Simulation summary

Task: estimate the r2SCAN with HSE06 band edges result for O on P's site in RuSi4P4 [P1] (site 1a at 0.77 0.64 0.56) (remark: further charges may be stable).
Answer: luminescence band width at 300 K for capture of a hole by the defect with charge -1 0.50 eV